Computed values

MACE-MPA-0 (machine-learned potential) run on Cd7SnS4Se4 in Cmmm finished: unit-cell volume (Z = 2) = 726.9 Å³